| Formula | Symmetry | Theory | Result |
|---|---|---|---|
| rhombohedral SnGe₄ | R3m | BLYP | cell volume V (hexagonal axes, 30 atoms) 853.5 Å³ |
| Li2CuRhF8 | Cmmm | r2SCAN | volume of the unit cell 261.6 Å³; number of atoms in the cell 24 |
| diamond cubic Si | Fd-3m | PET-MAD-S 1.6 (machine-learned potential) | volume of the conventional unit cell (8 atoms) 161.4 Å³ |
| orthorhombic Bi₂Ba₉Te₆ | Cmcm | r2SCAN+rVV10 | cell volume (68 atoms) 3083 Å³; volume per atom 45.34 Å³ |
| rocksalt YN | - | PBEsol | unit cell volume (Z = 4) 114.5 Å³ |
| hexagonal HgO | P3₁21 | LDA | conventional cell volume (6 atoms) 85.79 Å³; volume per atom 14.30 Å³ |
| monoclinic BiSb₃STe₅ | Pm | rVV10 | volume of the conventional unit cell 332.3 Å³; number of formula units Z 1 |
| kotoite-type Mg₃B₂O₆ | - | r2SCAN | unit cell volume 203.9 Å³; number of formula units Z 2 |
| orthorhombic Au₃AgLa₂Si₄ | C222 | r2SCAN | unit-cell volume 392.0 Å³; number of formula units Z 2; volume per atom 19.60 Å³ |
| Cu2HgGeSSe3 | Cm | r2SCAN | unit cell volume 357.5 Å³; number of formula units Z 2 |
| orthorhombic ZrBaS₃ | Cmmm | r2SCAN | unit cell volume (20 atoms) 511.3 Å³ |
| La2Mn3ZnGe4 | P-4m2 | r2SCAN | cell volume 196.9 Å³; number of atoms in the cell 10 |
| trigonal BiCl₃ | P3̄1m | PBE+D3 | cell volume V 255.9 Å³; number of atoms in the cell 8; volume per atom 31.99 Å³ |
| SiO2 | I222 | PBE | unit cell volume (30 atoms) 357.6 Å³; volume per atom 11.92 Å³ |
| tetragonal Be₃Mn | P4/mmm | r2SCAN | conventional cell volume (Z = 1) 34.64 Å³ |
| ZrSnO4 | P2/c | r2SCAN+rVV10 | unit cell volume (Z = 2) 145.3 Å³ |